Simulation summary

Task: estimate the r²SCAN result for V3Cr (Immm).
Answer: ΔE<sub>hull</sub> 16 meV/atom, cohesion energy 4.36 eV atom⁻¹, DOS at the Fermi level 1.16 per eV per atom, bare Sommerfeld coefficient 10.96 mJ/(mol K²) and crystal density 6.69 g/cm³

Q: What does PBEsol+DMFT give for FePSe (Immm)?
A: The γ is 10.644 mJ/(mol K²).

Task: estimate the r²SCAN result for tetragonal Sc<sub>5</sub>Pd<sub>4</sub>Cu (P4/mmm, No. 123).
Answer: ΔE<sub>hull</sub> 0.0 meV/atom, cohesion energy 4.82 eV atom⁻¹, DOS at the Fermi level 0.63 per eV per atom, bare Sommerfeld coefficient 14.8 mJ/(mol K²) and crystal density 6.70 g/cm³

Q: What does r²SCAN give for rhombohedral ScZrPSe (R3m, No. 160)?
A: The ΔE<sub>hull</sub> is 74 meV/atom, the cohesion energy is 5.55 eV atom⁻¹, the DOS at the Fermi level is 0.27 per eV per atom, the bare Sommerfeld coefficient is 2.52 mJ/(mol K²) and the crystal density is 5.18 g/cm³.

Q: What does a learned potential, harmonic, on a structure that the potential relaxed and DFT didn't give for pyrite-type iridium oxide (IrO2)?
A: The upper edge divided by lower edge of the lowest-frequency gap in the phonon spectrum computed with a machine-learning force field (1 without a gap) is 1.17, the zero-point energy from a machine-learned potential is 82.5 meV/atom and the vibrational contribution to the entropy at T = 298 K (ML potential) is 43.8 J/(mol K).
When IrO2 (tetragonal, P42/mnm) is measured, the standard entropy is 51 J/(mol K) (298 K).

Task: estimate the r2SCAN+rVV10 result for RbAgHfTeSeS (P21/m).
Answer: ΔE<sub>hull</sub> 0.0 meV/atom, cohesion energy 4.39 eV atom⁻¹, DOS at the Fermi level 0.06 per eV per atom, bare Sommerfeld coefficient 0.78 mJ/(mol K²), crystal density 6.31 g/cm³ and formation energy E<sub>f</sub> calculated with spin–orbit coupling (SOC) -1.228 eV atom⁻¹

Q: What does PBEsol+DMFT give for RhPt3 (Pmmn)?
A: The γ is 22.788 mJ/(mol K²).

Task: estimate the PBEsol+DMFT result for HfV2B6 (P6/mmm).
Answer: γ 10.728 mJ/(mol K²)

Q: What does a learned potential, harmonic, on a structure that the potential relaxed and DFT didn't give for orthorhombic V<sub>2</sub>W (Fmmm, No. 69)?
A: The upper edge divided by lower edge of the lowest-frequency gap in the phonon spectrum computed with a machine-learning force field (1 without a gap) is 1, the zero-point energy from a machine-learned potential is 36.8 meV/atom and the vibrational contribution to the entropy at T = 298 K (ML potential) is 85.2 J/(mol K).

Q: What does r²SCAN give for Ca2Cu3Al2 (C2/m)?
A: The ΔE<sub>hull</sub> is 74 meV/atom, the cohesion energy is 3.50 eV atom⁻¹, the DOS at the Fermi level is 0.44 per eV per atom, the bare Sommerfeld coefficient is 7.28 mJ/(mol K²) and the crystal density is 3.93 g/cm³.

Task: estimate the PBEsol+DMFT result for cubic Co<sub>3</sub>Ga (Pm-3m, No. 221) (+2% biaxial strain in the (001) plane, other dimensions held).
Answer: γ 61.92 mJ/(mol K²)

Q: What does r²SCAN give for hexagonal Y<sub>3</sub>Mg<sub>3</sub>PdCuAu (P-6, No. 174)?
A: The ΔE<sub>hull</sub> is 1 meV/atom, the cohesion energy is 3.76 eV atom⁻¹, the DOS at the Fermi level is 0.77 per eV per atom, the bare Sommerfeld coefficient is 16.29 mJ/(mol K²), the crystal density is 5.96 g/cm³ and the formation energy E<sub>f</sub> calculated with spin–orbit coupling (SOC) is -0.561 eV atom⁻¹.